DFT results

formula & symmetry & theory & result & experiment \\
\hline
RhS$_4$ & P2$_1$/c & r²SCAN+rVV10 & hyperbolic window width 0.00 eV; mean imaginary part of the interband dielectric function from 800 to 2500 nm 9.0 & - \\
RbHf$_7$Nb$_2$N$_{10}$ & R$\bar{3}$m & r²SCAN & G 128 GPa; Young modulus 323 GPa & - \\
PdTeO$_4$ & C2/c & r²SCAN shifted to the HSE06 gap & long-wavelength index of refraction 2.16; electronic contribution to the dielectric constant 4.65; real part of the complex refractive index at 589 nm 2.34; birefringence in the long-wavelength limit 0.182; Δn(589 nm) 0.249; absorption threshold for vertical transitions at α = 1 μm⁻¹ 2.49 eV & - \\
ordered Si$_{0.5}$Ge$_{0.5}$ & R$\bar{3}$m & HSE06 & calculated electronic band gap 0.95 eV & Si0.5Ge0.5 (alloy, amorphous): optical gap 1.45 eV (film, hydrogenated a-Si,Ge:H, about 50 at.% Ge, glow discharge, Tauc plot) \\
Sc$_5$NiGa$_4$ & P4/mmm & r²SCAN & ħω_p (intraband, unscreened) 3.38 eV; minimum unscreened ħω_p over polarizations 2.84 eV; ħω of the lowest plasmon 14.16 eV; absorptance averaged over the solar spectrum in the opaque limit 43 %; T$_{lum}$ (film thickness 10 nm) 22 %; hyperbolic window width 0.00 eV & - \\
LaScO3 & R-3c & r²SCAN & principal component of the electric field gradient at the lanthanum site 17.8 ×10²¹ V/m²; (V$_{xx}$ − V$_{yy}$)/V$_{zz}$ at the La site 0.00; La quadrupolar coupling constant C$_Q$ (absolute value) 88.4 MHz; highest nuclear quadrupole resonance frequency of lanthanum 18.9 MHz; principal component of the electric field gradient at the scandium site 1.50 ×10²¹ V/m²; (V$_{xx}$ − V$_{yy}$)/V$_{zz}$ at the Sc site 0.00 & - \\
Hf$_6$VZn$_5$ & Cmmm & r²SCAN & nearest-neighbour bond length d(Hf–Zn) 2.80 angstrom; nearest-neighbour bond length d(Hf–V) 2.85 angstrom & - \\
UAgGa & P6$_3$/mmc & SCAN+rVV10 & V/N 18.9 Å³ per atom & - \\